CrNiPt₂ in P4/mmm, No. 123 | r2SCAN | field gradient Vzz (Cr) 0.48 ×10²¹ V/m² | field gradient's asymmetry (Cr) 0.00 | quadrupole coupling size (Cr) 1.74 MHz | highest NQR line (Cr) 0.870 MHz | field gradient Vzz (Ni) 2.65 ×10²¹ V/m² | field gradient's asymmetry (Ni) 0.00
Ba₂CaLaSe₄ in P2/m, No. 10 | r2SCAN+rVV10 | field gradient Vzz (Ca) 0.40 ×10²¹ V/m² | field gradient's asymmetry (Ca) 0.73 | quadrupole coupling size (Ca) 0.398 MHz | highest NQR line (Ca) 0.080 MHz | field gradient Vzz (La) 2.59 ×10²¹ V/m² | field gradient's asymmetry (La) 0.49
Y₅HfRh₆ in Immm, No. 71 | r2SCAN | field gradient Vzz (Hf) 1.93 ×10²¹ V/m² | field gradient's asymmetry (Hf) 0.47 | quadrupole coupling size (Hf) 157 MHz | highest NQR line (Hf) 32.9 MHz
Sc₃Ni₈Ge in R3m, No. 160 | r2SCAN | field gradient Vzz (Ge) -0.06 ×10²¹ V/m² | field gradient's asymmetry (Ge) 0.00 | quadrupole coupling size (Ge) 0.287 MHz | highest NQR line (Ge) 0.048 MHz
BaRh₂Zn₂ in I4/mmm, No. 139 | r2SCAN | field gradient Vzz (Zn) 5.95 ×10²¹ V/m² | field gradient's asymmetry (Zn) 0.00 | quadrupole coupling size (Zn) 17.6 MHz | highest NQR line (Zn) 5.27 MHz
Ba2MgZrS5 in Cmc21 | r2SCAN+rVV10 | field gradient Vzz (Mg) 2.42 ×10²¹ V/m² | field gradient's asymmetry (Mg) 0.42 | quadrupole coupling size (Mg) 11.7 MHz | highest NQR line (Mg) 3.39 MHz | field gradient Vzz (Zr) -8.14 ×10²¹ V/m² | field gradient's asymmetry (Zr) 0.54
Hf4FeCu in P4/mmm | r2SCAN | field gradient Vzz (Fe) -0.35 ×10²¹ V/m² | field gradient's asymmetry (Fe) 0.00 | field gradient Vzz (Cu) -2.96 ×10²¹ V/m² | field gradient's asymmetry (Cu) 0.00 | quadrupole coupling size (Cu) 15.7 MHz | highest NQR line (Cu) 7.86 MHz
yttrium oxide fluoride in Fddd, No. 70 | r2SCAN | field gradient Vzz (Y) 12.0 ×10²¹ V/m² | field gradient's asymmetry (Y) 0.53 | field gradient Vzz (O) -0.61 ×10²¹ V/m² | field gradient's asymmetry (O) 0.45 | quadrupole coupling size (O) 0.381 MHz | highest NQR line (O) 0.110 MHz
PbCH₅SBr₃ in Pm, No. 6 | r2SCAN | field gradient Vzz (Pb) 8.24 ×10²¹ V/m² | field gradient's asymmetry (Pb) 0.69 | field gradient Vzz (C) 3.86 ×10²¹ V/m² | field gradient's asymmetry (C) 0.08 | field gradient Vzz (S) -15.6 ×10²¹ V/m² | field gradient's asymmetry (S) 0.17
Sc2InIrO8 in Cmmm | r2SCAN | field gradient Vzz (Sc) -2.41 ×10²¹ V/m² | field gradient's asymmetry (Sc) 0.06 | quadrupole coupling size (Sc) 12.8 MHz | highest NQR line (Sc) 2.75 MHz | field gradient Vzz (In) -22.8 ×10²¹ V/m² | field gradient's asymmetry (In) 0.61
FrRbAg2Te2 in P-3m1 | r2SCAN+rVV10 | field gradient Vzz (Fr) -18.8 ×10²¹ V/m² | field gradient's asymmetry (Fr) 0.00 | field gradient Vzz (Rb) -1.57 ×10²¹ V/m² | field gradient's asymmetry (Rb) 0.00 | quadrupole coupling size (Rb) 5.07 MHz | highest NQR line (Rb) 2.53 MHz
skutterudite PrFe₄As₁₂ | r2SCAN | field gradient Vzz (Pr) 0.00 ×10²¹ V/m² | field gradient Vzz (Fe) 2.89 ×10²¹ V/m² | field gradient's asymmetry (Fe) 0.00 | field gradient Vzz (As) -15.2 ×10²¹ V/m² | field gradient's asymmetry (As) 0.39 | quadrupole coupling size (As) 114 MHz
InAlVF₆ in P312, No. 149 | r2SCAN+U | field gradient Vzz (In) -2.93 ×10²¹ V/m² | field gradient's asymmetry (In) 0.00 | quadrupole coupling size (In) 54.7 MHz | highest NQR line (In) 9.12 MHz | field gradient Vzz (Al) 0.31 ×10²¹ V/m² | field gradient's asymmetry (Al) 0.00
Mn3W(PO4)6 in R3 | r2SCAN+U | field gradient Vzz (W) -0.77 ×10²¹ V/m² | field gradient's asymmetry (W) 0.00
AgAu₅Bi in P4/mmm, No. 123 | r2SCAN | field gradient Vzz (Bi) 6.19 ×10²¹ V/m² | field gradient's asymmetry (Bi) 0.00 | quadrupole coupling size (Bi) 63.2 MHz | highest NQR line (Bi) 10.5 MHz
Sc₂GeSi in P2₁/m, No. 11 | r2SCAN | field gradient Vzz (Ge) -6.62 ×10²¹ V/m² | field gradient's asymmetry (Ge) 0.27 | quadrupole coupling size (Ge) 31.4 MHz | highest NQR line (Ge) 5.20 MHz | field gradient Vzz (Si) -3.04 ×10²¹ V/m² | field gradient's asymmetry (Si) 0.25